| Crystal | Space group | System | Method | Binding energy for single-C insertion [eV] | ΔV_rel(C_i) [Å³] | net spin moment change of the simulation cell after inserting one carbon atom [Bohr magnetons] |
|---|---|---|---|---|---|---|
| GaTi4N3 | P6_3/mmc | C(i) center | r2SCAN | -2.22 | 5.7 | 0.00 |